DFT results

HgCdTe2 [Cm, no. 8], conduction-band electrons
functional: r²SCAN + spin-orbit coupling
remark: The undoped crystal's own electrons and holes change the coefficient by 10 μV/K or more up to 10¹⁸ per cm³ at 600 K and up to 10¹⁸ at 900 K, and the second set's often at heavier doping and lower temperature too. Those values hang on the gap, and on giving electrons and holes the same relaxation time. r2SCAN usually makes a gap too narrow. HSE06 gives these bands a gap of 0.46 eV
highest power factor over relaxation time (with a coefficient of at least 100 microvolt per K, 300 K): 0.44 ×10¹⁰ W/(m K² s)
highest power factor over relaxation time (with a coefficient of at least 100 microvolt per K, 600 K): 1.6 ×10¹⁰ W/(m K² s)
highest power factor over relaxation time (with a coefficient of at least 100 microvolt per K, 900 K): 3.4 ×10¹⁰ W/(m K² s)

SrCaSn2Te4 [P2/m, no. 10], p-type conduction
functional: HSE06 + spin-orbit coupling
highest power factor over relaxation time (300 K): 5.0 ×10¹⁰ W/(m K² s)
highest power factor over relaxation time (600 K): 14 ×10¹⁰ W/(m K² s)
highest power factor over relaxation time (900 K): 23 ×10¹⁰ W/(m K² s)

Zn2TeSe [R3m, no. 160], conduction-band electrons
functional: r²SCAN + spin-orbit coupling
highest power factor over relaxation time (300 K): 1.4 ×10¹⁰ W/(m K² s)
highest power factor over relaxation time (600 K): 3.9 ×10¹⁰ W/(m K² s)
highest power factor over relaxation time (900 K): 7.1 ×10¹⁰ W/(m K² s)

antifluorite Mg2C, p-type conduction
functional: HSE06 + spin-orbit coupling
highest power factor over relaxation time (300 K): 40 ×10¹⁰ W/(m K² s)
highest power factor over relaxation time (600 K): 92 ×10¹⁰ W/(m K² s)
highest power factor over relaxation time (900 K): 140 ×10¹⁰ W/(m K² s)

Y2MgZrO6 [P2_1/c, no. 14], conduction-band electrons
functional: HSE06 + spin-orbit coupling
highest power factor over relaxation time (300 K): 4.5 ×10¹⁰ W/(m K² s)
highest power factor over relaxation time (600 K): 10 ×10¹⁰ W/(m K² s)
highest power factor over relaxation time (900 K): 15 ×10¹⁰ W/(m K² s)

YSc2N3 [P-3m1, no. 164], p-type conduction
functional: r²SCAN + spin-orbit coupling
remark: The undoped crystal's own electrons and holes change the coefficient by 10 μV/K or more up to 10¹⁹ per cm³ at 600 K and up to 10²⁰ at 900 K, and the second set's often at heavier doping and lower temperature too. Those values, of which some even have their sign reversed, hang on the gap, and on giving electrons and holes the same relaxation time. r2SCAN usually makes a gap too narrow. HSE06 gives these bands a gap of 0.90 eV
highest power factor over relaxation time (300 K): 9.6 ×10¹⁰ W/(m K² s)
highest power factor over relaxation time (600 K): 29 ×10¹⁰ W/(m K² s)
highest power factor over relaxation time (900 K): 54 ×10¹⁰ W/(m K² s)

MgPt3O6 [Cmmm, no. 65], p-type conduction
functional: r²SCAN + spin-orbit coupling
remark: The undoped crystal's own electrons and holes change the coefficient by 10 μV/K or more up to 10¹⁹ per cm³ at 600 K and up to 10²⁰ at 900 K, and the second set's often at heavier doping and lower temperature too. Those values hang on the gap, and on giving electrons and holes the same relaxation time. r2SCAN usually makes a gap too narrow. HSE06 gives these bands a gap of 1.21 eV
highest power factor over relaxation time (300 K): 40 ×10¹⁰ W/(m K² s)
highest power factor over relaxation time (600 K): 57 ×10¹⁰ W/(m K² s)
highest power factor over relaxation time (900 K): 67 ×10¹⁰ W/(m K² s)

SrBi2O6 [P-31m, no. 162], conduction-band electrons
functional: HSE06 + spin-orbit coupling
highest power factor over relaxation time (300 K): 2.7 ×10¹⁰ W/(m K² s)
highest power factor over relaxation time (600 K): 7.2 ×10¹⁰ W/(m K² s)
highest power factor over relaxation time (900 K): 13 ×10¹⁰ W/(m K² s)

As2Se2S [R3m], electrons
functional: r²SCAN + spin-orbit coupling
remark: The undoped crystal's own electrons and holes change the coefficient by 10 μV/K or more up to 10¹⁹ per cm³ at 900 K, and the second set's often at heavier doping and lower temperature too. Those values hang on the gap, and on giving electrons and holes the same relaxation time. r2SCAN usually makes a gap too narrow. HSE06 gives these bands a gap of 0.97 eV
highest power factor over relaxation time (300 K): 20 ×10¹⁰ W/(m K² s)
highest power factor over relaxation time (600 K): 60 ×10¹⁰ W/(m K² s)
highest power factor over relaxation time (900 K): 100 ×10¹⁰ W/(m K² s)

AgNbS3 [Cmcm, no. 63], conduction-band electrons
functional: r²SCAN + spin-orbit coupling
remark: The undoped crystal's own electrons and holes change the coefficient by 10 μV/K or more up to 10²⁰ per cm³ at 300 K, up to 10²⁰ at 600 K and up to 10²⁰ at 900 K, and the second set's often at heavier doping and lower temperature too. Those values, of which some even have their sign reversed, hang on the overlap, and on giving electrons and holes the same relaxation time. r2SCAN can close a real gap. HSE06 gives these bands a gap of 0.29 eV
highest power factor over relaxation time (with a coefficient of at least 100 microvolt per K, 900 K): 18 ×10¹⁰ W/(m K² s)

Bi3O5 [P-1, no. 2], p-type conduction
functional: HSE06 + spin-orbit coupling
highest power factor over relaxation time (300 K): 12 ×10¹⁰ W/(m K² s)
highest power factor over relaxation time (600 K): 18 ×10¹⁰ W/(m K² s)
highest power factor over relaxation time (900 K): 18 ×10¹⁰ W/(m K² s)

PtSnS [Pca2_1, no. 29], conduction-band electrons
functional: HSE06 + spin-orbit coupling
highest power factor over relaxation time (300 K): 9.9 ×10¹⁰ W/(m K² s)
highest power factor over relaxation time (600 K): 32 ×10¹⁰ W/(m K² s)
highest power factor over relaxation time (900 K): 60 ×10¹⁰ W/(m K² s)

tetragonal SrTiO3 [I4/mcm], holes
functional: HSE06 + spin-orbit coupling
highest power factor over relaxation time (300 K): 33 ×10¹⁰ W/(m K² s)
highest power factor over relaxation time (600 K): 69 ×10¹⁰ W/(m K² s)
highest power factor over relaxation time (900 K): 92 ×10¹⁰ W/(m K² s)

Y3AgO6 [P-1], electrons
functional: HSE06 + spin-orbit coupling
highest power factor over relaxation time (300 K): 7.2 ×10¹⁰ W/(m K² s)
highest power factor over relaxation time (600 K): 16 ×10¹⁰ W/(m K² s)
highest power factor over relaxation time (900 K): 20 ×10¹⁰ W/(m K² s)

Cu2Nb8O21 [C2/m], holes
functional: HSE06 + spin-orbit coupling
remark: The holes are so heavy that they may hop rather than move in bands, which the calculation assumes
highest power factor over relaxation time (300 K): 9.3 ×10¹⁰ W/(m K² s)
highest power factor over relaxation time (600 K): 8.4 ×10¹⁰ W/(m K² s)
highest power factor over relaxation time (900 K): 6.8 ×10¹⁰ W/(m K² s)

half-Heusler NbIrSn, conduction-band electrons
functional: HSE06 + spin-orbit coupling
highest power factor over relaxation time (with a coefficient of at least 100 microvolt per K, 900 K): 43 ×10¹⁰ W/(m K² s)

Ba2GeSe4 [P2_1/m, no. 11], p-type conduction
functional: r²SCAN + spin-orbit coupling
highest power factor over relaxation time (300 K): 8.7 ×10¹⁰ W/(m K² s)
highest power factor over relaxation time (600 K): 20 ×10¹⁰ W/(m K² s)
highest power factor over relaxation time (900 K): 28 ×10¹⁰ W/(m K² s)

Ba3Cd2Sb4 [C2/m, no. 12], conduction-band electrons
functional: r²SCAN + spin-orbit coupling
remark: The undoped crystal's own electrons and holes change the coefficient by 10 μV/K or more up to 10²⁰ per cm³ at 300 K, up to 10²⁰ at 600 K and up to 10²⁰ at 900 K, and the second set's often at heavier doping and lower temperature too. Those values hang on the overlap, and on giving electrons and holes the same relaxation time. r2SCAN can close a real gap. HSE06 gives these bands no gap
highest power factor over relaxation time (300 K): 2.3 ×10¹⁰ W/(m K² s)
highest power factor over relaxation time (600 K): 4.7 ×10¹⁰ W/(m K² s)
highest power factor over relaxation time (900 K): 7.1 ×10¹⁰ W/(m K² s)

Hg2GeSiP4 [I-4], holes
functional: r²SCAN + spin-orbit coupling
remark: The undoped crystal's own electrons and holes change the coefficient by 10 μV/K or more up to 10¹⁸ per cm³ at 900 K, and the second set's often at heavier doping and lower temperature too. Those values hang on the gap, and on giving electrons and holes the same relaxation time. r2SCAN usually makes a gap too narrow. HSE06 gives these bands a gap of 1.43 eV
highest power factor over relaxation time (300 K): 13 ×10¹⁰ W/(m K² s)
highest power factor over relaxation time (600 K): 40 ×10¹⁰ W/(m K² s)
highest power factor over relaxation time (900 K): 66 ×10¹⁰ W/(m K² s)

NaGaH3BP2O10 [C2/c, no. 15], p-type conduction
functional: r²SCAN + spin-orbit coupling
remark: The holes are so heavy that they may hop rather than move in bands, which the calculation assumes
highest power factor over relaxation time (600 K): 11 ×10¹⁰ W/(m K² s)
highest power factor over relaxation time (900 K): 11 ×10¹⁰ W/(m K² s)

topaz (Al2SiO4F2), conduction-band electrons
functional: r²SCAN + spin-orbit coupling
highest power factor over relaxation time (300 K): 2.8 ×10¹⁰ W/(m K² s)
highest power factor over relaxation time (600 K): 7.8 ×10¹⁰ W/(m K² s)
highest power factor over relaxation time (900 K): 14 ×10¹⁰ W/(m K² s)

MgCdS2 [R3m], electrons
functional: HSE06 + spin-orbit coupling
highest power factor over relaxation time (300 K): 1.9 ×10¹⁰ W/(m K² s)
highest power factor over relaxation time (600 K): 5.3 ×10¹⁰ W/(m K² s)
highest power factor over relaxation time (900 K): 9.4 ×10¹⁰ W/(m K² s)

KAl2(PO4)2F·4H2O [Pba2], electrons
functional: r²SCAN + spin-orbit coupling
highest power factor over relaxation time (300 K): 3.1 ×10¹⁰ W/(m K² s)
highest power factor over relaxation time (600 K): 8.5 ×10¹⁰ W/(m K² s)
highest power factor over relaxation time (900 K): 16 ×10¹⁰ W/(m K² s)

ZnGa2GeN4 [I-42m, no. 121], p-type conduction
functional: HSE06 + spin-orbit coupling
highest power factor over relaxation time (300 K): 21 ×10¹⁰ W/(m K² s)
highest power factor over relaxation time (600 K): 60 ×10¹⁰ W/(m K² s)
highest power factor over relaxation time (900 K): 95 ×10¹⁰ W/(m K² s)